[r²SCAN+rVV10 with HSE06 band edges] GeAsS [Pnna], Ge vacancy, site 4c at 0.25 0 0.24 (remark: further charges may be stable): zero-phonon line energy E_ZPL for capture of an electron by the defect with charge 0 = 1.81 eV, lattice relaxation energy for electron capture by the 0 charge state = 1.51 eV
[r²SCAN with HSE06 band edges] ErPO4 [I41/amd], Zr on Er's site: zero-phonon line (ZPL) for hole capture at q = 0 = 5.26 eV, relaxation energy for hole capture in charge state 0 = 0.90 eV, average phonon energy for hole capture in charge state 0 = 96 meV, HR factor S, lower limit (h⁺ capture, charge state 0) = 9.3, classical activation energy for non-radiative capture of a hole by the defect with charge 0 = 5.29 eV, luminescence peak if a centre of charge 0 captures a hole radiatively = 4.36 eV
[r²SCAN+rVV10 with HSE06 band edges] BaIn2Se4 [Fddd], N on Se's site, site 32h at 0.0 0.09 0.25: zero-phonon line energy E_ZPL for capture of an electron by the defect with charge 0 = 1.81 eV, lattice relaxation energy for electron capture by the 0 charge state = 0.71 eV, mean energy of the phonons coupled to electron capture by a center of charge 0 = 19 meV, lower-bound Huang-Rhys factor for capture of an electron by the defect with charge 0 = 37.0, classical electron capture barrier for charge state 0 = 0.42 eV, vertical emission energy for radiative electron capture by the 0 state = 1.10 eV
[r²SCAN with HSE06 band edges] AsMgPSi [Cc], oxygen incorporated on the phosphorus sublattice (O(P)): zero-phonon line (ZPL) for hole capture at q = 0 = 1.04 eV, relaxation energy for hole capture in charge state 0 = 0.43 eV, average phonon energy for hole capture in charge state 0 = 29 meV, HR factor S, lower limit (h⁺ capture, charge state 0) = 15.0, classical activation energy for non-radiative capture of a hole by the defect with charge 0 = 0.22 eV, luminescence peak if a centre of charge 0 captures a hole radiatively = 0.62 eV